Computed values

Task: estimate the DFT-r2SCAN result for Pt3W (space group P6_3/mmc).
Answer: conventional cell volume (8 atoms) 122.2 Å³

Q: What does r²SCAN+rVV10 give for cubic inverse perovskite Ca3GeO?
A: The unit cell volume is 102.8 Å³ and the number of atoms in the cell is 5.

Task: estimate the DFT-r2SCAN result for chalcopyrite LGSe.
Answer: conventional cell volume (Z = 4) 373.3 Å³

Q: What does DFT-r2SCAN give for Fe2CuCaO5 (space group P2_1/m)?
A: The cell volume V (Z = 2) is 188.8 Å³ and the volume per atom is 10.49 Å³.

Task: estimate the DFT-r2SCAN result for Re2Y5O12 (space group C2/m).
Answer: unit cell volume 497.4 Å³, number of atoms in the cell 38 and volume per atom 13.09 Å³

Task: estimate the DFT-r2SCAN result for NpSm3N4 (space group P2/c).
Answer: unit cell volume 252.2 Å³ and number of atoms in the cell 16

Q: What does PET-OMat-S (machine-learned potential) give for AlIn5Sb3As3 (space group P3m1)?
A: The unit-cell volume is 383.0 Å³ and the number of formula units Z is 1.

Q: What does DFT-PBEsol give for V2LaSi2C (space group P4/mmm)?
A: The cell volume V (Z = 1) is 90.27 Å³.

Q: What does r²SCAN+rVV10 give for U3AcRb4Te8 (space group R-3m)?
A: The volume of the conventional unit cell (hexagonal axes) is 1927 Å³ and the number of atoms in the cell is 48.

Task: estimate the DFT-r2SCAN result for V3S4 (space group P63/m).
Answer: unit cell volume 231.4 Å³ and number of formula units Z 2

Q: What does DFT-r2SCAN give for Al3Ag (space group Pmmn)?
A: The unit cell volume is 129.2 Å³ and the number of atoms in the cell is 8.

Task: estimate the r²SCAN+rVV10 result for Lu2AgCuTe4 (space group P2/m).
Answer: unit-cell volume (16 atoms) 447.2 Å³

Q: What does DFT-r2SCAN give for Hf4ZrVN4 (space group Cm)?
A: The volume of the unit cell is 267.2 Å³, the number of atoms in the cell is 20 and the volume per atom is 13.36 Å³.

Task: estimate the BLYP result for CuHg2GaS4 (space group I-42m).
Answer: unit cell volume 391.8 Å³ and number of atoms in the cell 16

Q: What does r²SCAN+D3(BJ) give for Sn2Se3 (space group P-3m1)?
A: The unit cell volume is 130.4 Å³, the number of formula units Z is 1 and the volume per atom is 26.08 Å³.

Task: estimate the DFT-r2SCAN result for K3Hg2Cl2F5 (space group I4/mmm).
Answer: volume of the conventional unit cell (24 atoms) 501.1 Å³ and volume per atom 20.88 Å³